| crystal | symmetry | system | functional | remark | formation energy for EF in the middle of the band gap [eV] |
|---|---|---|---|---|---|
| double perovskite Ca₂MgWO₆ | - | Ca_Mg center, at the allowed chemical potentials that minimize its formation energy | r2SCAN with HSE06 band edges | further charges may be stable | 0.85 |
| barylite-1O (BaBe₂Si₂O₇) | - | V_O center, Wyckoff position 4b at (0.13, 0.73, 0.86), most favourable chemical potential limit for the defect | r2SCAN with HSE06 band edges | further charges may be stable | 1.40 |
| Ge1 O4 Sn1 | I4₁md, No. 109 | N_O center, Wyckoff position 8b at (0, 0.19, 0.73), most favourable chemical potential limit for the defect | r2SCAN with HSE06 band edges | - | 2.54 |
| cubic ZrOS | - | Zrᵢ center, at the allowed chemical potentials that minimize its formation energy | r2SCAN with HSE06 band edges | - | 4.84 |
| monoclinic RbTaO₃ | - | Oᵢ center, at the allowed chemical potentials that minimize its formation energy | r2SCAN with HSE06 band edges | - | 1.53 |
| orthorhombic perovskite CaZrS₃ | - | La_Ca center, at the allowed chemical potentials that minimize its formation energy | r2SCAN with HSE06 band edges | - | -0.88 |
| Ca2 Sn1 | Pnma, No. 62 | In_Sn center, at the allowed chemical potentials that minimize its formation energy | r2SCAN with HSE06 band edges | - | 0.09 |
| alpha-AgSbS2 | C2/c | Sb vacancy, in the growth that favours it most | r2SCAN with HSE06 band edges | further charges may be stable | 0.94 |
| O4 V1 Y1 | I4₁/amd, No. 141 | Zr_Y center, at the allowed chemical potentials that minimize its formation energy | r2SCAN with HSE06 band edges | further charges may be stable | -0.81 |
| O9 Ta2 Te2 | P2₁/c, No. 14 | Ti_Ta center, Wyckoff site 4e at 0.37, 0.0, 0.6, growth conditions giving the lowest defect formation energy | r2SCAN with HSE06 band edges | - | 0.53 |
| Be4 Se1 Te3 | P4̄m2, No. 115 | N_Te center, defect at 2f (0.5, 0.5, 0.26), synthesis conditions under which it forms most readily | r2SCAN with HSE06 band edges | - | 1.52 |
| C1 Ca1 N2 | R3̄m, No. 166 | Nᵢ center, at the allowed chemical potentials that minimize its formation energy | r2SCAN with HSE06 band edges | - | 4.60 |
| Cd1 Se2 Zn1 | Cm, No. 8 | Li_Zn center, 2a site (0.75, 0, 0.24), most favorable growth conditions for the defect | r2SCAN+rVV10 with HSE06 band edges | - | 0.19 |
| Hg1 Mg3 S4 | Pmn2₁, No. 31 | Sᵢ center, at the allowed chemical potentials that minimize its formation energy | r2SCAN with HSE06 band edges | further charges may be stable | 1.29 |
| Cl8 Cs1 H2 Sb1 | P1̄, No. 2 | W_Sb center, reservoirs: phases into which the host would decompose | r2SCAN+rVV10 with HSE06 band edges | further charges may be stable | 0.01 |
| Ruddlesden–Popper Sr3Ti2O7 | I4/mmm | F on O's site, site 4e at 0 0 0.31, in the growth that favours it most | r2SCAN with HSE06 band edges | - | -1.81 |